First-principles data

ZrNi2Si2 (I4/mmm), +1% biaxial strain in the (001) plane by PBEsol+DMFT => Sommerfeld constant 6.255 mJ/(mol K²)
In5Cu2Ti4 (P2/m) by DFT-r2SCAN => ΔE_hull 41 meV atom⁻¹, cohesive energy 3.70 eV per atom, electronic DOS g(E_F) 0.41 per eV per atom, band value of the electronic specific heat coefficient 10.7 mJ/(mol K²), ρ 7.35 g/cm^3
SbTeSe (C2/m) by r2SCAN+rVV10 => ΔE_hull 48 meV atom⁻¹, cohesive energy 2.82 eV per atom, electronic DOS g(E_F) 0.019 per eV per atom, band value of the electronic specific heat coefficient 0.15 mJ/(mol K²), ρ 5.96 g/cm^3, ΔH_f (incl. SOC) -0.146 eV per atom
GaAuNi2 (P4/mmm) by DFT-r2SCAN => ΔE_hull 61 meV atom⁻¹, cohesive energy 4.08 eV per atom, electronic DOS g(E_F) 0.33 per eV per atom, band value of the electronic specific heat coefficient 3.08 mJ/(mol K²), ρ 12.34 g/cm^3, ΔH_f (incl. SOC) -0.207 eV per atom
Sn2InPd3 (Cmcm) by DFT-r2SCAN => ΔE_hull 31 meV atom⁻¹, cohesive energy 4.03 eV per atom, electronic DOS g(E_F) 0.44 per eV per atom, band value of the electronic specific heat coefficient 6.18 mJ/(mol K²), ρ 9.23 g/cm^3, ΔH_f (incl. SOC) -0.490 eV per atom
Nb2CrBa3O9 (P-3m1) by r2SCAN+U => vibrational entropy at 50 K 20 J/(mol K), vibrational entropy at 100 K 80 J/(mol K), vibrational entropy at 200 K 212 J/(mol K), vibrational entropy at 298 K 322 J/(mol K), vibrational entropy at 600 K 555 J/(mol K), vibrational entropy at 1000 K 740 J/(mol K)
anti-Ruddlesden–Popper Ca4As2O (I4/mmm) by DFT-r2SCAN => S at 298.15 K 224.98 J/(mol K)
InMnRh2 (P4/mmm) by DFT-r2SCAN => ΔE_hull 24 meV atom⁻¹, cohesive energy 4.63 eV per atom, electronic DOS g(E_F) 0.38 per eV per atom, band value of the electronic specific heat coefficient 3.56 mJ/(mol K²), ρ 10.17 g/cm^3